compound	case	method	WF [eV]
(100)-oriented C15 NbCr2 surface	top layer 2 Cr, then Nb	r2SCAN	4.05